Computed values

Crystal; Symmetry; Functional; Result
Sc₂YN₃; P3̄m1; PET-OMAD-S (machine-learned potential); "volume of the conventional unit cell 73.00 Å³; number of atoms in the cell 6"
wurtzite InN; P63mc; DFT-PBEsol; volume of the conventional unit cell (4 atoms) 61.59 Å³